Formula, Symmetry, Method, Minimum VB1–VB2 splitting over states near the VBM [eV], Lowest hole effective mass in any crystal direction [m_0], Hole effective mass in the heaviest direction [m_0], VB1–VB2 splitting at the VBM [eV], Conduction-band complexity factor
TiGeTe₆, "C2/m, #12", r2SCAN+D4, 0.17, 0.19, 5.32, 0.37, 3.0